We ran r²SCAN+U+V on Ag3NiF6 (space group P21/c) (element: Ni) and found that its mean U by linear response in r2SCAN is 6.62 eV and its mean V to the ligands by linear response in r2SCAN is 1.08 eV.